Simulation summary

HfPtZn2 (Cmcm)
functional: DFT-r2SCAN
remark: metallic, and in good metals electrons carry most of the heat
bulk over shear modulus: 2.67
longitudinal sound speed: 4.08 km/s
transverse sound speed: 2.04 km/s
mean sound speed: 2.29 km/s
Debye temperature: 269 K
minimum lattice thermal conductivity: 0.71 W/(m K)

Ag2Zn2F7 (Fd-3m)
functional: DFT-r2SCAN
remark: metallic, and in good metals electrons carry most of the heat
bulk over shear modulus: 4.07
longitudinal sound speed: 4.83 km/s
transverse sound speed: 2.08 km/s
mean sound speed: 2.35 km/s
Debye temperature: 300 K
minimum lattice thermal conductivity: 0.92 W/(m K)

Sr4AlP4 (P42/nmc)
functional: r2SCAN+rVV10
remark: metallic, and in good metals electrons carry most of the heat
bulk over shear modulus: 1.96
longitudinal sound speed: 5.04 km/s
transverse sound speed: 2.78 km/s
mean sound speed: 3.09 km/s
Debye temperature: 306 K
minimum lattice thermal conductivity: 0.65 W/(m K)

Tl2TcCl6 (Fm-3m)
functional: r2SCAN+rVV10
bulk over shear modulus: 2.15
longitudinal sound speed: 2.77 km/s
transverse sound speed: 1.48 km/s
mean sound speed: 1.66 km/s
Debye temperature: 167 K
minimum lattice thermal conductivity: 0.37 W/(m K)

CH5FO4PSc (P212121)
functional: r2SCAN+rVV10
bulk over shear modulus: 0.86
longitudinal sound speed: 5.15 km/s
transverse sound speed: 3.48 km/s
mean sound speed: 3.79 km/s
Debye temperature: 527 K
minimum lattice thermal conductivity: 1.5 W/(m K)

Sc2ZrS3 (P63/mmc)
functional: DFT-r2SCAN
remark: metallic, and in good metals electrons carry most of the heat
bulk over shear modulus: 1.79
longitudinal sound speed: 6.85 km/s
transverse sound speed: 3.87 km/s
mean sound speed: 4.31 km/s
Debye temperature: 492 K
minimum lattice thermal conductivity: 1.2 W/(m K)

Ba3La2Cr2Ti3O15 (Cmmm)
functional: r2SCAN+U
bulk over shear modulus: 1.60
longitudinal sound speed: 7.33 km/s
transverse sound speed: 4.28 km/s
mean sound speed: 4.75 km/s
Debye temperature: 612 K
minimum lattice thermal conductivity: 1.7 W/(m K)

Pt3Ga (I4/mcm)
functional: DFT-r2SCAN
remark: metallic, and in good metals electrons carry most of the heat
bulk over shear modulus: 3.67
longitudinal sound speed: 4.18 km/s
transverse sound speed: 1.87 km/s
mean sound speed: 2.11 km/s
Debye temperature: 255 K
minimum lattice thermal conductivity: 0.73 W/(m K)

Sr3SbAs (P21/c)
functional: r2SCAN+rVV10
bulk over shear modulus: 1.79
longitudinal sound speed: 3.69 km/s
transverse sound speed: 2.09 km/s
mean sound speed: 2.32 km/s
Debye temperature: 211 K
minimum lattice thermal conductivity: 0.41 W/(m K)

CaLa4Mg5 (P4/mmm)
functional: DFT-r2SCAN
remark: metallic, and in good metals electrons carry most of the heat
bulk over shear modulus: 1.63
longitudinal sound speed: 3.90 km/s
transverse sound speed: 2.27 km/s
mean sound speed: 2.52 km/s
Debye temperature: 237 K
minimum lattice thermal conductivity: 0.47 W/(m K)

SmTe3 (Cmcm)
functional: r2SCAN+rVV10
remark: metallic, and in good metals electrons carry most of the heat
bulk over shear modulus: 1.82
longitudinal sound speed: 3.31 km/s
transverse sound speed: 1.86 km/s
mean sound speed: 2.07 km/s
Debye temperature: 197 K
minimum lattice thermal conductivity: 0.40 W/(m K)

LaYMg2 (P4/mmm)
functional: DFT-r2SCAN
remark: metallic, and in good metals electrons carry most of the heat
bulk over shear modulus: 1.72
longitudinal sound speed: 4.15 km/s
transverse sound speed: 2.38 km/s
mean sound speed: 2.64 km/s
Debye temperature: 254 K
minimum lattice thermal conductivity: 0.52 W/(m K)

CaAg2In2 (C2/m)
functional: DFT-r2SCAN
remark: metallic, and in good metals electrons carry most of the heat
bulk over shear modulus: 3.54
longitudinal sound speed: 3.32 km/s
transverse sound speed: 1.51 km/s
mean sound speed: 1.70 km/s
Debye temperature: 174 K
minimum lattice thermal conductivity: 0.42 W/(m K)

Mg2VO3(PO4) (Cm)
functional: DFT-r2SCAN
bulk over shear modulus: 2.17
longitudinal sound speed: 7.56 km/s
transverse sound speed: 4.04 km/s
mean sound speed: 4.51 km/s
Debye temperature: 599 K
minimum lattice thermal conductivity: 1.7 W/(m K)

CaMoO3(SeO3) (P-1)
functional: DFT-r2SCAN
bulk over shear modulus: 1.81
longitudinal sound speed: 5.36 km/s
transverse sound speed: 3.02 km/s
mean sound speed: 3.36 km/s
Debye temperature: 423 K
minimum lattice thermal conductivity: 1.1 W/(m K)

Ti3TaN (C2/m)
functional: DFT-r2SCAN
remark: metallic, and in good metals electrons carry most of the heat
bulk over shear modulus: 2.58
longitudinal sound speed: 5.85 km/s
transverse sound speed: 2.96 km/s
mean sound speed: 3.31 km/s
Debye temperature: 403 K
minimum lattice thermal conductivity: 1.1 W/(m K)

La11Cu4Si6 (C2/m)
functional: DFT-r2SCAN
remark: metallic, and in good metals electrons carry most of the heat
bulk over shear modulus: 2.06
longitudinal sound speed: 4.03 km/s
transverse sound speed: 2.19 km/s
mean sound speed: 2.44 km/s
Debye temperature: 244 K
minimum lattice thermal conductivity: 0.53 W/(m K)

C12H6N2O2S2 (P21/c)
functional: r2SCAN+rVV10
bulk over shear modulus: 2.17
longitudinal sound speed: 4.03 km/s
transverse sound speed: 2.15 km/s
mean sound speed: 2.40 km/s
Debye temperature: 321 K
minimum lattice thermal conductivity: 0.93 W/(m K)

Sr3ScSn2O9 (P-3m1)
functional: DFT-r2SCAN
remark: metallic, and in good metals electrons carry most of the heat
bulk over shear modulus: 1.84
longitudinal sound speed: 6.86 km/s
transverse sound speed: 3.85 km/s
mean sound speed: 4.29 km/s
Debye temperature: 535 K
minimum lattice thermal conductivity: 1.4 W/(m K)

Na3Pr(BO3)2 (P21/c)
functional: DFT-r2SCAN
bulk over shear modulus: 2.27
longitudinal sound speed: 5.37 km/s
transverse sound speed: 2.83 km/s
mean sound speed: 3.16 km/s
Debye temperature: 406 K
minimum lattice thermal conductivity: 1.1 W/(m K)

Mn2MoAl (Fm-3m)
functional: DFT-r2SCAN
remark: metallic, and in good metals electrons carry most of the heat
bulk over shear modulus: 1.89
longitudinal sound speed: 5.81 km/s
transverse sound speed: 3.24 km/s
mean sound speed: 3.61 km/s
Debye temperature: 441 K
minimum lattice thermal conductivity: 1.2 W/(m K)

GaSe2 (P-1)
functional: r2SCAN+rVV10
bulk over shear modulus: 1.65
longitudinal sound speed: 2.89 km/s
transverse sound speed: 1.67 km/s
mean sound speed: 1.85 km/s
Debye temperature: 185 K
minimum lattice thermal conductivity: 0.39 W/(m K)

Fe6NiPt5 (Immm)
functional: DFT-r2SCAN
remark: metallic, and in good metals electrons carry most of the heat
bulk over shear modulus: 2.57
longitudinal sound speed: 4.79 km/s
transverse sound speed: 2.42 km/s
mean sound speed: 2.72 km/s
Debye temperature: 340 K
minimum lattice thermal conductivity: 0.95 W/(m K)

WBe22 (Fd-3m)
functional: DFT-r2SCAN
remark: metallic, and in good metals electrons carry most of the heat
bulk over shear modulus: 0.84
longitudinal sound speed: 10.4 km/s
transverse sound speed: 7.02 km/s
mean sound speed: 7.66 km/s
Debye temperature: 1122 K
minimum lattice thermal conductivity: 3.3 W/(m K)